First-principles data

[r²SCAN] ZnSiN2 (I-42d), -2% biaxial strain in the (110) plane: minimum optical phonon frequency ω_min at the Γ point (imaginary modes negative) = 184.9 1/cm, one-third of the trace of the high-frequency dielectric tensor = 4.818, static refractive index n(0) averaged over directions = 2.195; vs experimental value: ZnSiN2 (Pna21): refractive index 2.18 (film, at 676.4 nm, in the basal plane, TM guided mode, assumed to be n_y)